Within HSE06, Mg5CdS6 (space group C2/m, no. 12) is found to have a conventional cell volume of 432.7 Å³, a number of atoms in the cell of 24 and a volume per atom of 18.03 Å³. InAg3O2 (space group Cmme) was studied in PBEsol, where its unit cell volume (24 atoms) equals 430.4 Å³. Ba2Ir3Pt (space group R-3m, no. 166) was studied in PBEsol, where its cell volume V (hexagonal axes) equals 359.2 Å³, its number of atoms in the cell equals 18 and its volume per atom equals 19.95 Å³. Within PBE+U, Ba4MnCoO6 (space group Cc, no. 9) is found to have a unit cell volume (Z = 4) of 868.3 Å³ and a volume per atom of 18.09 Å³. Within LDA, Hg7S4Se3 (space group R3m, no. 160) is found to have a volume of the conventional unit cell (hexagonal axes, Z = 3) of 1100 Å³ and a volume per atom of 26.19 Å³. Within MS0, A-type Y2O3 (space group P-3m1) is found to have a unit cell volume (5 atoms) of 67.91 Å³. Co2Pt (space group Cmcm) was studied in LDA, where its volume of the unit cell equals 141.3 Å³, its number of formula units Z equals 4 and its volume per atom equals 11.77 Å³. Within PBEsol, B1 ScP is found to have a conventional cell volume (8 atoms) of 145.0 Å³. Si3Sn2Ge (space group Cm, no. 8) was studied in PBEsol, where its conventional cell volume (Z = 4) equals 597.5 Å³. Within r2SCAN, La3Ni2Au (space group P4/mmm, no. 123) is found to have a volume of the unit cell (Z = 1) of 141.6 Å³. Within r2SCAN, Sc2V3O8 (space group C2, no. 5) is found to have a unit cell volume of 304.2 Å³ and a number of formula units Z of 2. CaZnSbH (space group R3m, no. 160) was studied in PBEsol, where its unit cell volume (hexagonal axes, Z = 3) equals 247.6 Å³. CrMnAs (space group F-43m, no. 216) was studied in r2SCAN, where its unit cell volume equals 197.0 Å³ and its number of formula units Z equals 4. Within PBE, WS2 (space group P21/m) is found to have a unit cell volume of 395.3 Å³, a number of formula units Z of 6 and a volume per atom of 21.96 Å³. Within PBEsol, Ti4VSe8 (space group C2/m, no. 12) is found to have a volume of the conventional unit cell (26 atoms) of 507.4 Å³ and a volume per atom of 19.51 Å³. Al8C5 (space group R-3m, no. 166) was studied in SevenNet-l3i5 (machine-learned potential), where its cell volume V (hexagonal axes, 39 atoms) equals 512.3 Å³.